Formula	Symmetry	System	Method	ΔE (PBEsol) with respect to the trial's reported lower-lying structure [meV/atom]
sodium lanthanum titanate	#11	compare: structure	PBEsol against the same structure	27
dicesium chromate	#12	compare: structure	PBEsol against the same structure	21